MnFeAl₄ (space group No. 123); DFT-r2SCAN; ΔEf -0.2 eV/atom
MnPdZn₂ (space group No. 139); DFT-r2SCAN; ΔEf -0.4 eV/atom
GaTeI (space group No. 14); r2SCAN+rVV10; ΔEf -0.5 eV/atom
BiSc₂Se₅ (space group No. 12); r2SCAN+rVV10; ΔEf -1.3 eV/atom
LaLuK₂F₈ (space group No. 123); DFT-PBEsol; ΔEf -3.6 eV/atom
C₈H₄N₂S₂ (space group No. 14); r2SCAN+rVV10; ΔEf 0.1 eV/atom
Ti2PdPt3 (space group Cmmm); DFT-r2SCAN; ΔEf -0.9 eV/atom
Sn₂TiSSe₅ (space group No. 156); DFT (LDA); ΔEf -0.6 eV/atom
Ba₃Ir₂O₉ (space group No. 194); DFT-r2SCAN; ΔEf -1.9 eV/atom
MoRu5CoAl5 (space group I-4m2); DFT-PBEsol; ΔEf -0.6 eV/atom
NbN (space group Fm-3m); optB86b-vdW; ΔEf -1.2 eV/atom; vs measured: NbN (hexagonal): formation enthalpy = -1.21 eV/atom (298 K)
NaSrTaWO₆ (space group No. 99); DFT-r2SCAN; ΔEf -2.7 eV/atom